Within r²SCAN+rVV10 and r²SCAN, hexagonal mercury(II) oxide is found to have an elastic constant C11 of 67.1 GPa, an elastic constant C12 of 31.1 GPa, an elastic constant C13 of 36.5 GPa, an elastic constant C33 of 76.9 GPa, an elastic constant C44 of 16.1 GPa and an elastic constant C14 of 5.7 GPa.
Within r²SCAN+rVV10, RhGeSe₄ (space group C2/m, no. 12) is found to have an elastic constant C46 of -27.7 GPa.
Mn(SO4)2 (space group C2/m) was studied in r²SCAN+U+rVV10, where its elastic constant C46 equals -2.2 GPa.
Within r²SCAN+rVV10, Ga₂Ba₃Sb₄ (space group C2/m, no. 12) is found to have an elastic constant C44 of 14.0 GPa, an elastic constant C55 of 21.2 GPa, an elastic constant C66 of 20.1 GPa, an elastic constant C15 of 2.5 GPa, an elastic constant C25 of 0.3 GPa and an elastic constant C35 of 4.2 GPa.
willemite (zinc silicate) was studied in r²SCAN, where its elastic constant C11 equals 181 GPa, its elastic constant C12 equals 120 GPa, its elastic constant C13 equals 98.0 GPa, its elastic constant C33 equals 254 GPa, its elastic constant C44 equals 29.4 GPa and its elastic constant C14 equals 1.2 GPa.
Within r²SCAN, Ni₂MnMo (space group I4/mmm, no. 139) is found to have an elastic constant C11 of 235 GPa, an elastic constant C12 of 163 GPa, an elastic constant C13 of 160 GPa, an elastic constant C33 of 306 GPa, an elastic constant C44 of 141 GPa and an elastic constant C66 of 145 GPa.
Within r²SCAN, Zn₈LaCa₃ (space group P3m1, no. 156) is found to have an elastic constant C11 of 98.2 GPa, an elastic constant C12 of 32.9 GPa, an elastic constant C13 of 30.5 GPa, an elastic constant C33 of 117 GPa, an elastic constant C44 of 29.7 GPa and an elastic constant C14 of -1.2 GPa.
Within r²SCAN, Al₃Co (space group P4₂/mnm, no. 136) is found to have an elastic constant C11 of 247 GPa, an elastic constant C12 of 60.2 GPa, an elastic constant C13 of 83.1 GPa, an elastic constant C33 of 155 GPa, an elastic constant C44 of 101 GPa and an elastic constant C66 of 73.6 GPa.
Within r²SCAN, Mg₂₃Ce₆Si (space group Fm-3m, no. 225) is found to have an elastic constant C11 of 60.4 GPa, an elastic constant C12 of 28.1 GPa and an elastic constant C44 of 30.5 GPa.
Within r²SCAN, potassium pentachloronitrosylruthenate(II) (space group Pnma, no. 62) is found to have an elastic constant C11 of 19.6 GPa, an elastic constant C12 of 10.9 GPa, an elastic constant C13 of 11.0 GPa, an elastic constant C22 of 38.1 GPa, an elastic constant C23 of 12.5 GPa and an elastic constant C33 of 19.8 GPa.
warwickite-type CoFeO₄B was studied in r²SCAN+U, where its elastic constant C44 equals 46.5 GPa, its elastic constant C55 equals 91.7 GPa and its elastic constant C66 equals 46.1 GPa.
Within r²SCAN, NiCoBaP₂ (space group I-4m2, no. 119) is found to have an elastic constant C11 of 172 GPa, an elastic constant C12 of 17.8 GPa, an elastic constant C13 of 61.8 GPa, an elastic constant C33 of 122 GPa, an elastic constant C44 of 51.7 GPa and an elastic constant C66 of 46.7 GPa.
Within r²SCAN, Ca4SmO(BO3)3 (space group Cm) is found to have an elastic constant C44 of 27.2 GPa, an elastic constant C55 of 44.4 GPa, an elastic constant C66 of 46.1 GPa, an elastic constant C15 of 2.0 GPa, an elastic constant C25 of 0.0 GPa and an elastic constant C35 of 4.9 GPa.
Within r²SCAN, Sn₃In₄O₁₂ (space group P-1, no. 2) is found to have an elastic constant C44 of 81.3 GPa, an elastic constant C55 of 82.3 GPa, an elastic constant C66 of 89.4 GPa, an elastic constant C14 of -10.8 GPa, an elastic constant C15 of 2.0 GPa and an elastic constant C16 of 14.5 GPa.
Within r²SCAN, Ru₃Ti₂Hf (space group P4/mmm, no. 123) is found to have an elastic constant C11 of 429 GPa, an elastic constant C12 of 110 GPa, an elastic constant C13 of 120 GPa, an elastic constant C33 of 432 GPa, an elastic constant C44 of 87.8 GPa and an elastic constant C66 of 88.0 GPa.
BaAs₂O₆ (space group C2/c, no. 15) was studied in r²SCAN, where its elastic constant C11 equals 115 GPa, its elastic constant C12 equals 46.5 GPa, its elastic constant C13 equals 45.3 GPa, its elastic constant C22 equals 148 GPa, its elastic constant C23 equals 37.8 GPa and its elastic constant C33 equals 129 GPa.